Calculated properties

According to DFT-r2SCAN, L12 Pd3Ag has an Im ε_inter at ħω = 0.5 eV of 53, an Im ε_inter at ħω = 0.75 eV of 30, an Im ε_inter at ħω = 1 eV of 29, an Im ε_inter at ħω = 1.25 eV of 25, an Im ε_inter at ħω = 1.5 eV of 20 and an Im ε_inter at ħω = 2 eV of 16.
At the DFT-r2SCAN level, La3Zn4Ge4 (Immm) shows an Im ε_inter at ħω = 3 eV of 18 and an Im ε_inter at ħω = 5 eV of 7.9.
According to DFT-r2SCAN, HfCuGe (P63/mmc) has an Im ε_inter at ħω = 3 eV of 15 and an Im ε_inter at ħω = 5 eV of 12.
According to DFT-r2SCAN, Sc5HfP6 (C2/m) has an Im ε_inter at ħω = 0.5 eV of 1.2, an Im ε_inter at ħω = 0.75 eV of 3.1, an Im ε_inter at ħω = 1 eV of 6.5, an Im ε_inter at ħω = 1.25 eV of 9.6, an Im ε_inter at ħω = 1.5 eV of 9.6 and an Im ε_inter at ħω = 2 eV of 12.
According to DFT-r2SCAN, CuGe2SiAs4 (Fmm2, No. 42) has an Im ε_inter at ħω = 3 eV of 15 and an Im ε_inter at ħω = 5 eV of 12.
At the DFT-r2SCAN level, HoMgIn (P-62m) shows an Im ε_inter at ħω = 0.5 eV of 22, an Im ε_inter at ħω = 0.75 eV of 31, an Im ε_inter at ħω = 1 eV of 41, an Im ε_inter at ħω = 1.25 eV of 38, an Im ε_inter at ħω = 1.5 eV of 41 and an Im ε_inter at ħω = 2 eV of 25.
At the DFT-r2SCAN level, Ca2Rh6B (Fm-3m) shows an Im ε_inter at ħω = 0.5 eV of 71, an Im ε_inter at ħω = 0.75 eV of 54, an Im ε_inter at ħω = 1 eV of 61, an Im ε_inter at ħω = 1.25 eV of 55, an Im ε_inter at ħω = 1.5 eV of 29 and an Im ε_inter at ħω = 2 eV of 14.
At the DFT-r2SCAN level, Sc6MgCu5 (Cmmm, No. 65) shows an Im ε_inter at ħω = 3 eV of 8.8 and an Im ε_inter at ħω = 5 eV of 8.1.